DFT results

r2SCAN gives orthorhombic VCrPt2 (#65) a calculated band gap E_g of 0.00 eV. r2SCAN with HSE06 band edges predicts that a Rh-on-Y antisite (Rh_Y) in monoclinic La2YRhO6 (#14) (remark: further charges may be stable) has a (-1/0) defect level above the top of the valence band of 2.10 eV, a (-1/0) defect level below the bottom of the conduction band of 1.53 eV, a (-2/-1) defect level above the top of the valence band of 2.26 eV and a (-2/-1) defect level below the bottom of the conduction band of 1.37 eV. HSE06 gives monoclinic CdGe2I6 (#12) a calculated band gap E_g of 2.74 eV. r2SCAN predicts that Ba2Ag2Au3 (Cmcm) has an ε_1 at 633 nm of -4.8 and an ε_2 at 633 nm of 14. r2SCAN+SOC gives electrons in the conduction band of tuite (Ca3(PO4)2) a Seebeck coefficient at 600 K and a carrier concentration of 1e+18 cm⁻³ of -716 uV/K, a Seebeck coefficient at 600 K and a carrier concentration of 1e+19 cm⁻³ of -518 uV/K, a Seebeck coefficient at 600 K and a carrier concentration of 1e+20 cm⁻³ of -321 uV/K and a Seebeck coefficient at 600 K and a carrier concentration of 1e+21 cm⁻³ of -138 uV/K. MACE-MPA-0 (machine-learned potential) gives tetragonal BaLaMnRuO6 (#82) a lowest optical phonon frequency at Γ (imaginary shown as negative) of -97.39 cm^-1. r2SCAN predicts that orthorhombic TaNi3Pd2 (#65) (remark: metallic, and in good metals electrons carry most of the heat) has a bulk modulus divided by modulus of rigidity of 2.48, a v_l of 5.24 km/s, a speed of sound (transverse waves) of 2.68 km/s, a mean sound speed of 3.00 km/s, a T_Debye of 380 K and a minimum lattice thermal conductivity of 1.1 W m⁻¹ K⁻¹. r2SCAN with HSE06 band edges predicts that an Al-for-Sn substitution (Al_Sn) in orthorhombic Ti3Sn7O20 (#65) (2c (0.5, 0, 0.5)) (remark: further charges may be stable) has a (-1/0) defect level above the top of the valence band of 0.58 eV and a (-1/0) defect level below the bottom of the conduction band of 3.13 eV. r2SCAN+rVV10 gives rhombohedral RbLuSe2 (#166) an electric field gradient V_zz at Rb of -6.24 ×10²¹ V/m², an EFG asymmetry parameter η at the Rb site of 0.00, a Rb NQCC (absolute value) of 20.1 MHz, a highest ν_NQR(Rb) of 10.1 MHz, an electric field gradient V_zz at Lu of 2.44 ×10²¹ V/m² and an EFG asymmetry parameter η at the Lu site of 0.00. r2SCAN+rVV10 predicts that tetragonal VPd2Ag (#123) has a cell volume per atom of 14.8 Å³/atom. HSE06+SOC predicts that electrons in the conduction band of LiNbO3-type ZnSnO3 has a largest ratio of power factor to scattering time at 300 K of 2.0 ×10¹⁰ W/(m K² s), a largest ratio of power factor to scattering time at 600 K of 5.6 ×10¹⁰ W/(m K² s) and a largest ratio of power factor to scattering time at 900 K of 10 ×10¹⁰ W/(m K² s). PBEsol predicts that monoclinic Ca2UO5 (#14) has an E_f of -3.21 eV/atom. r2SCAN+rVV10 gives rhombohedral Ba2RhAg (#160) an unscreened Drude plasma energy of 1.78 eV, a lowest principal unscreened plasma frequency of 1.52 eV, a lowest plasmon energy ħω_pl of 8.09 eV, a solar absorptance of an opaque sample of 52 %, a luminous transmittance of a 10 nm thick film of 35 % and a width of the energy range where the principal components of Re ε differ in sign of 0.00 eV. AFQMC on cohesion (with the RPA's size correction) gives cubic Ba2ZnMoO6 (#225) an AFQMC cohesive energy of 5.39 eV/atom and a relative correlation contribution to the cohesive energy of 48 %. r2SCAN+SOC gives p-type transport in tetragonal NaAlH4 (#88) a Seebeck coefficient at 300 K and a carrier concentration of 1e+18 cm⁻³ of 760 uV/K, a Seebeck coefficient at 300 K and a carrier concentration of 1e+19 cm⁻³ of 562 uV/K, a Seebeck coefficient at 300 K and a carrier concentration of 1e+20 cm⁻³ of 364 uV/K and a Seebeck coefficient at 300 K and a carrier concentration of 1e+21 cm⁻³ of 172 uV/K. r2SCAN with HSE06 band edges gives a La-for-Ca substitution (La_Ca) in orthorhombic Ca2BiVO6 (#36) a ZPL energy for hole capture by the 0 charge state of 3.11 eV, a Franck–Condon relaxation energy on hole trapping by the 0 charge state of 1.06 eV, a mean phonon energy of the q → q + 1 hole-capture transition with q = 0 of 76 meV, a lower limit on the Huang–Rhys factor for hole capture by a center of charge 0 of 13.9, a classical barrier for nonradiative hole capture in charge state 0 of 0.99 eV and a photoluminescence peak energy for radiative recombination of a valence-band hole with the defect in charge state 0 of 2.05 eV. r2SCAN+D3(BJ) predicts that rhombohedral MgGeN2 (#166) has a cell volume per atom of 9.3 Å³/atom. r2SCAN+U gives orthorhombic Ba2YCr3O7 (#47) a closest Cr–O contact distance of 1.96 Å, a closest Y–O contact distance of 2.41 Å and a closest Ba–O contact distance of 2.77 Å. HSE03 gives a neutral As self-interstitial (As_i) in monoclinic Sc5TiAs6 (#12) (36-atom supercell) a near-Fermi-level density of states (DOS, window half-width ≈ 0.4 eV) of 0.287 states/eV per atom. r2SCAN predicts that trigonal TiNbMo (#156) has an E_f of -0.08 eV/atom. r2SCAN+rVV10 gives tetragonal K2NbCl6 (#128) an electric field gradient V_zz at K of 1.05 ×10²¹ V/m², an EFG asymmetry parameter η at the K site of 0.15, a K NQCC (absolute value) of 1.53 MHz, a highest ν_NQR(K) of 0.769 MHz, an electric field gradient V_zz at Nb of 12.9 ×10²¹ V/m² and an EFG asymmetry parameter η at the Nb site of 0.33. r2SCAN predicts that triclinic RbZnBP2O8 (#2) (300 K) has an ω at 50% κ_ph accumulation of 39 cm^-1 and an ω at 90% κ_ph accumulation of 420 cm^-1. r2SCAN+rVV10 gives orthorhombic Ir2Te2BrCl (#25) a volume-normalized absorption cross section of a small nanosphere in water (400–700 nm) of 14 μm²/μm³ and a volume-normalized absorption cross section of a small nanosphere in water (700–1350 nm) of 2.1 μm²/μm³. r2SCAN gives orthorhombic HfZr5 (#65) an E_f of 0.07 eV/atom.